First-principles data

Compound, Symmetry, Case, Method, Harmonic heat capacity at 298 K by PBEsol [J/(mol K)]
intermetallic LuCuSn, P63mc, -, "PBEsol, harmonic, at constant volume", 72.3
RbAuBr3Cl, Pc, -, "PBEsol, harmonic, at constant volume", 144.6
cesium indium arsenide CsIn4As2, I4/mmm, element: Cs, "PBEsol, harmonic, at constant volume", 170.1
NaLiSO4, I-4, -, "PBEsol, harmonic, at constant volume", 118.3
intermetallic LuAuAl, P-62m, element: Au, "PBEsol, harmonic, at constant volume", 71.1
211 MAX phase Lu2SnC, -, element: Sn, "PBEsol, harmonic, at constant volume", 90.0
intermetallic Sc5Ga13, Cmmm, -, "PBEsol, harmonic, at constant volume", 425
zinc-blende BeSe, F-43m, -, "PBEsol, harmonic, at constant volume", 39.2
thorium iridium beryllium silicide ThIr2BeSi, I4mm, element: Ir, "PBEsol, harmonic, at constant volume", 108.5
strontium protactinium oxide SrPa2O6, P-3m1, -, "PBEsol, harmonic, at constant volume", 181.8
tungsten palladium phosphide WPdP8, P-31c, -, "PBEsol, harmonic, at constant volume", 210
ZrCu2Zn, Fm-3m, element: Zn, "PBEsol, harmonic, at constant volume", 95.2
CoGeF6, R-3, -, "PBEsol, harmonic, at constant volume", 163.2
Li2FeIO6, R-3, -, "PBEsol, harmonic, at constant volume", 192
intermetallic LiMgPdAl, F-43m, -, "PBEsol, harmonic, at constant volume", 88.4
titanium tantalum hydride TiTaH4, P4/mmm, element: H, "PBEsol, harmonic, at constant volume", 54.6